Computed values

Task: estimate the r2SCAN+U result for Fe2InSnO6 (P1) (at a temperature of 600 K).
Answer: 50% quantile of the κ_L-weighted phonon frequency distribution 63 cm⁻¹ and 90% quantile of the κ_L-weighted phonon frequency distribution 169 cm⁻¹

Q: What does r2SCAN+rVV10 give for Cs6K3GaSb4 (P6_3/mmc) (at a temperature of 300 K)?
A: The 50% quantile of the κ_L-weighted phonon frequency distribution is 23 cm⁻¹ and the 90% quantile of the κ_L-weighted phonon frequency distribution is 62 cm⁻¹.